DFT results

PBEsol+DMFT gives Mn2FeSn (space group P4/mmm) a largest lasting moment of a d shell in the paramagnet of 2.638 μB and a largest instantaneous moment of a d shell of 3.039 μB.